Simulation summary

[r2SCAN+rVV10] K4TlPu3Se8 in R-3m: absolute local spin moment on Pu including SOC = 4.43 μ_B, total spin moment M_spin with spin–orbit coupling (SOC) = 13.92 μB per formula unit
[r²SCAN] TlMnAs3S6 in P31c: absolute local spin moment on Mn including SOC = 4.34 μ_B
[r2SCAN+rVV10] Cs3CeNp3S8 in R-3m: absolute local spin moment on Ce including SOC = 0.71 μ_B, absolute local spin moment on Np including SOC = 3.34 μ_B, total spin moment M_spin with spin–orbit coupling (SOC) = 11.60 μB per formula unit
[r2SCAN+rVV10] RbNp2SbS8 in Cm: absolute local spin moment on Np including SOC = 2.77 μ_B, total spin moment M_spin with spin–orbit coupling (SOC) = 5.74 μB per formula unit